First-principles data

## monoclinic Au₄Mg₂Sr₃ (C2/m, no. 12)
r²SCAN results
energy above hull (E_hull): 34 meV per atom
cohesive energy: 3.20 eV per atom
D(EF): 0.50 per eV per atom
band value of the electronic specific heat coefficient: 10.62 mJ/(mol K²)
density ρ: 7.70 g/cm3
DFT+SOC formation energy: -0.707 eV per atom

## tetragonal Cd₁₀AgLa (I4₁/amd, no. 141), element: La
a learned potential, harmonic, at constant volume, without any electrons' part, on a structure that the potential relaxed and DFT didn't results
harmonic heat capacity at 298 K by a learned potential: 293 J/(mol K)

## orthorhombic Sc₃S₄ (Cmmm, no. 65)
r²SCAN results
energy above hull (E_hull): 6 meV per atom
cohesive energy: 5.63 eV per atom
D(EF): 0.26 per eV per atom
band value of the electronic specific heat coefficient: 4.27 mJ/(mol K²)
density ρ: 3.13 g/cm3

## V (Im-3m)
PBEsol+DMFT results
electronic specific-heat coefficient γ: 5.601 mJ/(mol K²)
experiment: Sommerfeld coefficient 8.87 mJ/(mol K²)

## monoclinic PtMnSe₄ (C2/m, no. 12)
r2SCAN+rVV10 results
energy above hull (E_hull): 26 meV per atom
cohesive energy: 3.94 eV per atom
D(EF): 0.13 per eV per atom
band value of the electronic specific heat coefficient: 1.80 mJ/(mol K²)
density ρ: 7.37 g/cm3
DFT+SOC formation energy: -0.533 eV per atom

## tetragonal Ga₄PdRh₃Sr₂ (P4̄m2, no. 115)
r²SCAN results
energy above hull (E_hull): 33 meV per atom
cohesive energy: 4.27 eV per atom
D(EF): 0.39 per eV per atom
band value of the electronic specific heat coefficient: 9.1 mJ/(mol K²)
density ρ: 7.56 g/cm3

## Ca3BiO6 (R-3)
r²SCAN results
vibrational entropy S_vib at T = 50 K: 15 J/(mol K)
vibrational entropy S_vib at T = 100 K: 57 J/(mol K)
vibrational entropy S_vib at T = 200 K: 152 J/(mol K)
vibrational entropy S_vib at T = 298 K: 230 J/(mol K)
vibrational entropy S_vib at T = 600 K: 388 J/(mol K)
vibrational entropy S_vib at T = 1000 K: 512 J/(mol K)

## VFeCoPt (Pmmm)
r²SCAN results
energy above hull (E_hull): 130 meV per atom
cohesive energy: 5.25 eV per atom
D(EF): 0.53 per eV per atom
band value of the electronic specific heat coefficient: 4.96 mJ/(mol K²)
density ρ: 11.67 g/cm3
DFT+SOC formation energy: -0.316 eV per atom

## CaCuZnAl (R3m)
r²SCAN results
energy above hull (E_hull): 45 meV per atom
cohesive energy: 3.04 eV per atom
D(EF): 0.38 per eV per atom
band value of the electronic specific heat coefficient: 3.60 mJ/(mol K²)
density ρ: 4.06 g/cm3

## cubic ZnBa₂TeO₆ (Fm3̄m, no. 225)
PET-OMAD-S (machine-learned potential) results
lowest zone-centre optic mode frequency (negative when imaginary): 78.68 cm^-1
direction-averaged CLTE at 300 K: 13.76 ppm/°C
Grüneisen constant γ at 300 K: 2.042
constant-pressure heat capacity at 300 K: 215.4 J/(mol K)
S_298.15: 256.4 J/(mol K)

## trigonal ordered ZnS₀.₅Te₀.₅ (P3m1, no. 156)
PET-OMAD-S (machine-learned potential) results
lowest zone-centre optic mode frequency (negative when imaginary): 47.55 cm^-1
direction-averaged CLTE at 300 K: 6.513 ppm/°C
in-plane (⊥ c) coefficient of linear thermal expansion at 300 K: 7.913 ppm/°C
linear thermal expansivity along c at 300 K: 3.711 ppm/°C
Grüneisen constant γ at 300 K: 0.689
constant-pressure heat capacity at 300 K: 47.12 J/(mol K)

## monoclinic NiZnF₅ (C2/c, no. 15)
r2SCAN+U results
vibrational entropy S_vib at T = 50 K: 15.4 J/(mol K)
vibrational entropy S_vib at T = 100 K: 49.0 J/(mol K)
vibrational entropy S_vib at T = 200 K: 116.2 J/(mol K)
vibrational entropy S_vib at T = 298 K: 170.1 J/(mol K)
vibrational entropy S_vib at T = 600 K: 280.0 J/(mol K)
vibrational entropy S_vib at T = 1000 K: 366.1 J/(mol K)

## Sn-In-Zn-O glass (cation ratio Sn:In:Zn = 65:24:11)
r2SCAN+rVV10 results
remark: a learned potential made the glass
vibrational contribution to the entropy at 300 K: 2.48 k_B per atom
ZPVE: 66.0 meV per atom

## trigonal Al₂Ag₂MgCa (P3̄m1, no. 164)
r²SCAN results
energy above hull (E_hull): 69 meV per atom
cohesive energy: 3.01 eV per atom
D(EF): 0.38 per eV per atom
band value of the electronic specific heat coefficient: 5.34 mJ/(mol K²)
density ρ: 4.42 g/cm3

## trigonal GaIn₂Ti₉N₃ (P3̄m1, no. 164)
PBEsol+DMFT results
electronic specific-heat coefficient γ: 44.97 mJ/(mol K²)

## Sc8AlC4 (I4/m)
r²SCAN results
energy above hull (E_hull): 97 meV per atom
cohesive energy: 5.64 eV per atom
D(EF): 0.58 per eV per atom
band value of the electronic specific heat coefficient: 17.7 mJ/(mol K²)
density ρ: 3.23 g/cm3

## orthorhombic Ga₃Cu₂Ba (Cmcm, no. 63)
r²SCAN results
energy above hull (E_hull): 0.0 meV per atom
cohesive energy: 3.42 eV per atom
D(EF): 0.22 per eV per atom
band value of the electronic specific heat coefficient: 3.06 mJ/(mol K²)
density ρ: 7.03 g/cm3

## cubic PdMoTi₂ (Fm3̄m, no. 225)
r²SCAN results
energy above hull (E_hull): 33 meV per atom
cohesive energy: 5.17 eV per atom
D(EF): 0.43 per eV per atom
band value of the electronic specific heat coefficient: 4.04 mJ/(mol K²)
density ρ: 8.05 g/cm3

## orthorhombic Ag₄SbS₄ (Cmcm, no. 63)
r²SCAN results
energy above hull (E_hull): 102 meV per atom
cohesive energy: 2.96 eV per atom
D(EF): 0.17 per eV per atom
band value of the electronic specific heat coefficient: 3.60 mJ/(mol K²)
density ρ: 5.46 g/cm3
DFT+SOC formation energy: -0.086 eV per atom

## orthorhombic RhMg₂Ba (Cmcm, no. 63)
r²SCAN results
energy above hull (E_hull): 26 meV per atom
cohesive energy: 3.03 eV per atom
D(EF): 0.60 per eV per atom
band value of the electronic specific heat coefficient: 5.64 mJ/(mol K²)
density ρ: 4.55 g/cm3

## rhombohedral Pr(HCO₂)₃ (R3m, no. 160)
r²SCAN results
vibrational entropy S_vib at T = 50 K: 14 J/(mol K)
vibrational entropy S_vib at T = 100 K: 57 J/(mol K)
vibrational entropy S_vib at T = 200 K: 144 J/(mol K)
vibrational entropy S_vib at T = 298 K: 209 J/(mol K)
vibrational entropy S_vib at T = 600 K: 351 J/(mol K)
vibrational entropy S_vib at T = 1000 K: 481 J/(mol K)

## rhombohedral CuPtO₂ (R3̄m, no. 166)
PBEsol+DMFT results
electronic specific-heat coefficient γ: 15.348 mJ/(mol K²)

## rhombohedral Ni₄Co (R3̄m, no. 166)
PBEsol+DMFT results
electronic specific-heat coefficient γ: 79.30 mJ/(mol K²)

## monoclinic Al₉Ni₃Sr₂ (C2/c, no. 15)
r²SCAN results
energy above hull (E_hull): 76 meV per atom
cohesive energy: 3.97 eV per atom
D(EF): 0.20 per eV per atom
band value of the electronic specific heat coefficient: 6.6 mJ/(mol K²)
density ρ: 4.20 g/cm3

## tetragonal Al₅TaMg₂ (I4/mmm, no. 139)
r²SCAN results
energy above hull (E_hull): 96 meV per atom
cohesive energy: 3.76 eV per atom
D(EF): 0.40 per eV per atom
band value of the electronic specific heat coefficient: 7.52 mJ/(mol K²)
density ρ: 4.45 g/cm3
DFT+SOC formation energy: -0.095 eV per atom

## BaSrSb2 (Cm)
r2SCAN+rVV10 results
energy above hull (E_hull): 86 meV per atom
cohesive energy: 3.56 eV per atom
D(EF): 0.12 per eV per atom
band value of the electronic specific heat coefficient: 1.16 mJ/(mol K²)
density ρ: 5.23 g/cm3
DFT+SOC formation energy: -1.120 eV per atom

## orthorhombic Sn₃Pd₂Sr₃ (Cmcm, no. 63)
r²SCAN results
energy above hull (E_hull): 45 meV per atom
cohesive energy: 3.68 eV per atom
D(EF): 0.75 per eV per atom
band value of the electronic specific heat coefficient: 14.16 mJ/(mol K²)
density ρ: 6.27 g/cm3
DFT+SOC formation energy: -0.760 eV per atom

## orthorhombic CoIrNb (Cmcm, no. 63)
PBEsol+DMFT results
electronic specific-heat coefficient γ: 6.648 mJ/(mol K²)

## monoclinic ZnNiCa₂ (P2₁/m, no. 11)
r²SCAN results
energy above hull (E_hull): 17 meV per atom
cohesive energy: 2.75 eV per atom
D(EF): 0.57 per eV per atom
band value of the electronic specific heat coefficient: 5.36 mJ/(mol K²)
density ρ: 3.56 g/cm3

## monoclinic ScY (Cm, no. 8)
r²SCAN results
energy above hull (E_hull): 42 meV per atom
cohesive energy: 4.03 eV per atom
D(EF): 0.80 per eV per atom
band value of the electronic specific heat coefficient: 3.78 mJ/(mol K²)
density ρ: 3.82 g/cm3

## Pd5Ag (Cmmm)
r²SCAN results
energy above hull (E_hull): 11 meV per atom
cohesive energy: 3.91 eV per atom
D(EF): 1.20 per eV per atom
band value of the electronic specific heat coefficient: 16.98 mJ/(mol K²)
density ρ: 11.58 g/cm3

## triclinic GeV₂O₆ (P1̄, no. 2)
r2SCAN+U results
CV at 50 K: 11.7 J/(mol K)
CV at 100 K: 46.8 J/(mol K)
CV at 200 K: 117.0 J/(mol K)
CV at 298 K: 159.3 J/(mol K)
CV at 600 K: 203.4 J/(mol K)
CV at 1000 K: 216.9 J/(mol K)